Within PET-MAD-S 1.6 (machine-learned potential), ZrTiGe2Si2 (space group F222) is found to have a unit cell volume of 390.5 Å³, a number of atoms in the cell of 24 and a volume per atom of 16.27 Å³.
CuBr-IV was studied in optB88-vdW, where its volume of the conventional unit cell (4 atoms) equals 88.90 Å³.
Within r2SCAN, trigonal InGeTe<sub>3</sub> (space group P-31m) is found to have a conventional cell volume (10 atoms) of 335.5 Å³.
rhombohedral TiCrC<sub>2</sub> (space group R3m) was studied in SevenNet-0 (machine-learned potential), where its unit cell volume (hexagonal axes) equals 112.0 Å³ and its number of formula units Z equals 3.
Within PET-OMAD-S (machine-learned potential), tetragonal LaYAlGa (space group I-4m2) is found to have a unit-cell volume of 192.1 Å³, a number of atoms in the cell of 8 and a volume per atom of 24.02 Å³.
triclinic CuMgGa<sub>4</sub>S<sub>8</sub> (space group P1) was studied in PBEsol, where its unit cell volume equals 290.8 Å³ and its number of formula units Z equals 1.
Within vdW-DF3-opt1, Cu3SbTe4 (space group I-42m) is found to have a unit cell volume of 443.1 Å³ and a number of formula units Z of 2.
Within r2SCAN+U, orthorhombic CoF<sub>2</sub> (space group Pbca) is found to have a cell volume of 292.1 Å³ and a number of formula units Z of 8.
PdAu (space group Imma) was studied in r2SCAN, where its unit cell volume equals 259.7 Å³ and its number of formula units Z equals 8.
tetragonal LaAgO (space group P4/nmm) was studied in LDA, where its volume of the unit cell equals 119.1 Å³, its number of formula units Z equals 2 and its volume per atom equals 19.85 Å³.
orthorhombic K<sub>2</sub>Se (space group Pnma) was studied in r2SCAN+rVV10, where its unit cell volume equals 398.0 Å³, its number of atoms in the cell equals 12 and its volume per atom equals 33.17 Å³.
InGaAlPTe3 (space group Cm) was studied in r2SCAN, where its volume of the unit cell (14 atoms) equals 416.1 Å³.
Within SevenNet-0 (machine-learned potential), cubic NiGaAl (space group F-43m) is found to have a unit-cell volume of 179.7 Å³ and a number of atoms in the cell of 12.
Within PBEsol, orthorhombic InGa<sub>2</sub>P<sub>2</sub>As (space group Imm2) is found to have a volume of the unit cell of 270.7 Å³ and a number of formula units Z of 2.
hexagonal TiCu (space group P-6m2) was studied in EAM (force field) (remark: doubtful: it relaxed to a cell whose proportions differ from the given one's by over 8%), where its unit cell volume (2 atoms) equals 30.12 Å³.
Within PBEsol, BaCa2Ti3F18 (space group Immm) is found to have a cell volume (Z = 2) of 905.8 Å³.
trigonal RbScCdBr<sub>6</sub> (space group P312) was studied in r2SCAN, where its volume of the conventional unit cell equals 328.4 Å³ and its number of formula units Z equals 1.
orthorhombic InMo<sub>3</sub>N<sub>5</sub> (space group Pmm2) was studied in r2SCAN, where its unit cell volume equals 825.1 Å³, its number of formula units Z equals 8 and its volume per atom equals 11.46 Å³.
Within HSE06, Ca2MoO5 (space group C2) is found to have a cell volume of 241.8 Å³ and a number of atoms in the cell of 16.
hexagonal KCuAs (space group P6<sub>3</sub>/mmc) was studied in LDA, where its cell volume V equals 138.0 Å³ and its number of atoms in the cell equals 6.
orthorhombic SrSnO3 (space group Pnma) was studied in CHGNet 0.3.0 (machine-learned potential), where its unit cell volume equals 275.3 Å³, its number of formula units Z equals 4 and its volume per atom equals 13.77 Å³.
Within r2SCAN+U, rhombohedral NaBi<sub>2</sub>FeO<sub>6</sub> (space group R3) is found to have a cell volume (hexagonal axes) of 404.7 Å³ and a number of atoms in the cell of 30.
zinc-blende InP (space group F-43m) was studied in PBE+D3(BJ), where its cell volume equals 203.9 Å³ and its number of atoms in the cell equals 8.
tetragonal CaIrZn<sub>3</sub> (space group P4/nmm) was studied in r2SCAN, where its unit cell volume equals 192.3 Å³ and its number of atoms in the cell equals 10.